| formula | space group | case | theory | result | observed |
|---|---|---|---|---|---|
| bixbyite scandium(III) oxide | - | - | DFT-HSE06 | theoretical band gap 5.69 eV | band gap 6.0 eV (approximate) |
| AgPSe$_{2}$ | #19 | - | r2SCAN+rVV10 shifted to the HSE06 gap | theoretical onset above band gap 0.35 eV; onset of direct absorption at 10 per μm 2.49 eV; direct absorption at 589 nm 0.00 per μm; efficiency of an ideal solar cell 0.5 μm thick by direct absorption 14.1 % | - |
| AgTi$_{2}$ | #139 | - | MN12-L | density of states within about 0.2 eV of the Fermi level 0.594 states/eV per atom; mean Fermi velocity 3.684 10⁵ m/s | - |
| AlN | Fm-3m | -1.2% biaxial strain in the (001) plane | DFT-r2SCAN | density 4.210 g/cm³; mean distance to the nearest neighbour 1.993 Å; shortest distance from Al to its first shell of neighbours 1.993 Å; longest distance from Al to its first shell of neighbours 2.036 Å; strain normal to the (001) plane 0.938 % | unstrained AlN (P63mc): density 3.23 g/cm³ (typical polycrystalline ceramic) |
| Ge$_{2}$O$_{9}$Sr$_{3}$Ti | #164 | - | DFT-HSE06 | theoretical least direct gap 4.50 eV; theoretical band gap with spin-orbit coupling 4.20 eV | - |
| CeNa$_{8}$O$_{6}$ | #148 | - | DFT-r2SCAN | nearest neighbours (Na–O) 2.26 Å; nearest neighbours (Ce–O) 2.31 Å | - |
| C$_{14}$H$_{20}$CoCuN$_{4}$O$_{12}$ | #2 | - | r2SCAN+rVV10 | magnetisation 0.050 T | - |
| InScZn$_{2}$ | #40 | - | DFT-r2SCAN | resistivity times mean free path along worst axis 21.2 ×10⁻¹⁶ Ω m² | - |
| Br$_{5}$Cs$_{2}$V | #107 | - | r2SCAN+U+rVV10 | energy above hull 66 meV/atom; density 3.91 g/cm³ | - |
| CaNi2Cu3 | Cmmm | - | DFT-r2SCAN | lowest optical vibration at Γ 101 cm⁻¹; highest vibration at Γ, without the longitudinal shift 296 cm⁻¹ | - |
| Al$_{4}$As$_{5}$Ga | #8 | - | AM05 | hole mass (harmonic mean over directions) 0.209 m_e | - |
| RuIn3 | P42/mnm | +1.5% biaxial strain in the (110) plane | DFT (LDA) | theoretical smallest direct gap 0.412 eV | - |
| zircon-type O$_{4}$PaSi | - | - | DFT-r2SCAN | mean Bader basin volume (Pa) 16.3 Å³; mean Bader basin volume (Si) 2.8 Å³; mean Bader basin volume (O) 14.8 Å³ | - |
| Ge$_{4}$IrRh | #15 | - | DFT-r2SCAN | nearest neighbours (Rh–Ge) 2.55 Å; nearest neighbours (Ir–Ge) 2.56 Å | - |
| La$_{6}$SSb$_{2}$Se$_{3}$ | #12 | - | r2SCAN+rVV10 | permittivity at 633 nm (ε1) 4.9; permittivity at 633 nm (ε2) 3.5 | - |
| Mo$_{7}$Ti | #229 | - | DFT-PBEsol | density of states within about 0.2 eV of the Fermi level 0.503 states/eV per atom | - |